1. CdHgZn6TeSe7 (space group Cm): GGA-PBEsol unit cell volume (32 atoms) 786.1 Å³, volume per atom 24.56 Å³
2. InGa2Al2P5 (space group Imm2): GFN1-xTB (tight binding) unit cell volume 452.1 Å³, number of formula units Z 2
3. In2GaAlP4 (space group No. 156): MACE-MPA-0 (machine-learned potential) unit cell volume 189.8 Å³, number of atoms in the cell 8
4. CsKLi2Se2 (space group No. 99): DFT-LDA conventional cell volume 151.7 Å³, number of formula units Z 1
5. PbO (space group Pnma): r²SCAN+rVV10 volume of the unit cell 150.2 Å³, number of atoms in the cell 8
6. WCu7 (space group No. 225): mBEEF unit cell volume 387.4 Å³, number of atoms in the cell 32
7. Sc2GaN3 (space group P-3m1): MACE-MPA-0 (machine-learned potential) volume of the unit cell (6 atoms) 65.15 Å³
8. ordered Sc0.5Al0.5N (space group No. 156): GGA-PBE volume of the conventional unit cell 50.13 Å³, number of atoms in the cell 4
9. Al3PAs2 (space group No. 119): GGA-PBEsol unit-cell volume (Z = 2) 264.8 Å³
10. La2Ru2GaSi (space group No. 99): HSE12s+SOC volume of the conventional unit cell (Z = 1) 133.5 Å³, volume per atom 22.25 Å³
11. MnRuSi (space group No. 189): r²SCAN unit-cell volume 121.0 Å³, number of formula units Z 3
12. CaZn2As2 (space group No. 164): PET-OMAD-S (machine-learned potential) unit cell volume 101.8 Å³, number of atoms in the cell 5
13. Ti3Ni4Si4 (space group No. 71): PET-OMat-S (machine-learned potential) conventional cell volume 286.4 Å³, number of atoms in the cell 22, volume per atom 13.02 Å³
14. Mo2P3 (space group No. 187): revTPSS conventional cell volume 76.69 Å³, number of atoms in the cell 5
15. NiSi2O5 (space group No. 15): r²SCAN+U cell volume V (Z = 4) 386.2 Å³
16. Cd2OSe (space group No. 43): r²SCAN unit cell volume (32 atoms) 689.9 Å³, volume per atom 21.56 Å³
17. anti-ReO3 Cu3N: vdW-DF2 volume of the unit cell 61.20 Å³, number of atoms in the cell 4, volume per atom 15.30 Å³
18. BaY4Ag5 (space group P4/mmm): r²SCAN unit cell volume (10 atoms) 254.3 Å³
19. CdBe2HgSe4 (space group No. 121): r²SCAN cell volume V (16 atoms) 362.0 Å³
20. B2NAs (space group No. 160): GFN1-xTB (tight binding) unit-cell volume (hexagonal axes, Z = 3) 116.7 Å³
21. ordered Sc0.625In0.375N (space group No. 35): GGA-PBEsol volume of the conventional unit cell (32 atoms) 375.2 Å³
22. Ag2B2S3Se (space group C2): GGA-PBEsol unit cell volume (16 atoms) 260.9 Å³, volume per atom 16.31 Å³
23. ZrSn2Se6 (space group No. 12): BEEF-vdW (remark: doubtful: it relaxed to a cell whose proportions differ from the given one's by over 8%) volume of the unit cell (18 atoms) 530.3 Å³, volume per atom 29.46 Å³
24. ordered Sn0.5Si0.5O2 (space group No. 47): PBEsol+D3(BJ) unit cell volume (12 atoms) 122.6 Å³, volume per atom 10.21 Å³
25. In3GaSb4 (space group No. 38): HISS+SOC volume of the unit cell 553.3 Å³, number of formula units Z 2
26. Ag2Te (space group No. 63): OFR2 conventional cell volume (Z = 4) 306.2 Å³, volume per atom 25.52 Å³
27. BiSbSe3 (space group No. 12): PET-OMAD-S+D3(BJ) (machine-learned potential) cell volume V 495.4 Å³, number of formula units Z 4, volume per atom 24.77 Å³
28. YCoB4 (space group No. 55): r²SCAN cell volume V (24 atoms) 228.0 Å³
29. Sr2RhGaN (space group No. 123): SevenNet-l3i5 (machine-learned potential) unit-cell volume 114.6 Å³, number of formula units Z 1
30. HSF (space group No. 19): PET-OMat-S+D3(BJ) (machine-learned potential) volume of the unit cell (12 atoms) 146.8 Å³
31. EuTe2 (space group No. 139): r²SCAN+rVV10 conventional cell volume 373.0 Å³, number of atoms in the cell 12
32. NbTaWMo (space group No. 35): GGA-PBEsol unit-cell volume 131.1 Å³, number of atoms in the cell 8, volume per atom 16.38 Å³